Formula  Symmetry  Theory  Remark  Result
Ta3NbO10  Pm  PBE  -  cell volume 249.0 Å³; number of formula units Z 1
Nb4FeC3  P63/mmc  PBE  -  cell volume (Z = 2) 202.2 Å³
zinc hexafluorotitanate (ZnTiF6)  Fm-3m  MS-PBEl  -  cell volume 485.7 Å³; number of formula units Z 4
CuAu-ordered copper indium sulfide  -  TPSSh  -  cell volume 86.21 Å³; number of atoms in the cell 4
MnIn  P6/mmm  HISS  -  cell volume 140.3 Å³; number of atoms in the cell 6; volume per atom 23.38 Å³
Mg2SnTe4  I-42m  HSE06  -  cell volume 511.7 Å³; number of atoms in the cell 14
PbBr2  Fm-3m  PBE  -  cell volume (Z = 4) 408.9 Å³
LaMg6Al2  P4/mmm  HSE06  -  cell volume 210.8 Å³; number of formula units Z 1
Pt2Cu3  I4/mmm  r2SCAN  -  cell volume (Z = 2) 130.4 Å³; volume per atom 13.04 Å³
AuAlTe2  P3m1  PBEsol  -  cell volume (Z = 1) 120.9 Å³
Fe2Pt2Ga  C2/m  MACE-MPA-0 (machine-learned potential)  -  cell volume (10 atoms) 141.4 Å³; volume per atom 14.14 Å³
CaCrP2O7  P-1  r2SCAN+U  -  cell volume 262.0 Å³; number of atoms in the cell 22
AgAl5  Pmmm  HSE06  -  cell volume (Z = 1) 99.38 Å³
Cs2CdO2  Ibam  HSE06  -  cell volume 486.4 Å³; number of atoms in the cell 20
Mn6Fe6Ga2AsP  I-42m  SevenNet-l3i5 (machine-learned potential)  -  cell volume 383.4 Å³; number of formula units Z 2
MnFe3PdNi3  Imm2  r2SCAN  -  cell volume 194.4 Å³; number of formula units Z 2
ScAuGa5  P4/mmm  r2SCAN  -  cell volume 126.5 Å³; number of formula units Z 1
Ba2SrNbO5(OH)  P1  r2SCAN  -  cell volume (11 atoms) 168.1 Å³; volume per atom 15.28 Å³
Ba3ZrSnPbO9  P3m1  MACE-MPA-0 (machine-learned potential)  -  cell volume (Z = 1) 232.4 Å³; volume per atom 15.49 Å³
ZrSn2  Cmcm  LDA  -  cell volume 265.7 Å³; number of atoms in the cell 12
potassium peroxide (K2O2)  Cmce  r2SCAN  -  cell volume 300.3 Å³; number of formula units Z 4
Cr2Rh8Pt  C2/m  r2SCAN  -  cell volume (Z = 2) 302.3 Å³; volume per atom 13.74 Å³
SbAs3  R3m  r2SCAN+rVV10  -  cell volume (hexagonal axes) 286.2 Å³; number of atoms in the cell 12
TiNi2Si2  I4/mmm  r2SCAN+rVV10  -  cell volume 126.4 Å³; number of atoms in the cell 10
Co2CrAsO6  R3  r2SCAN+U  -  cell volume (hexagonal axes, 30 atoms) 298.2 Å³; volume per atom 9.940 Å³
MgZn3S4  R3m  PBEsol  -  cell volume (hexagonal axes) 480.4 Å³; number of formula units Z 3
Cs2BaSrI6  P21/c  r2SCAN  -  cell volume 1058 Å³; number of formula units Z 2
CrSbS2  C2/m  HSE06  -  cell volume 166.9 Å³; number of atoms in the cell 8
HoIr2Si2  P4/nmm  r2SCAN  -  cell volume (Z = 2) 164.3 Å³; volume per atom 16.43 Å³
Cs2AuCl  Cmcm  PBEsol  -  cell volume (Z = 4) 640.3 Å³; volume per atom 40.02 Å³
BaTaSe3  P63/mmc  HSEsol  -  cell volume (Z = 2) 255.9 Å³
In5AlP6  C2/m  GAM  doubtful: this method may have relaxed the cell to another structure than the given one  cell volume (24 atoms) 516.5 Å³